DFT results

Calculations on LiBaBi (P63/mmc) with PET-OMAD-S (machine-learned potential) yield a heat of formation of -0.87 eV atom⁻¹. With HSEsol, we obtain for NaBeP (P-6m2) a heat of formation of -0.51 eV atom⁻¹.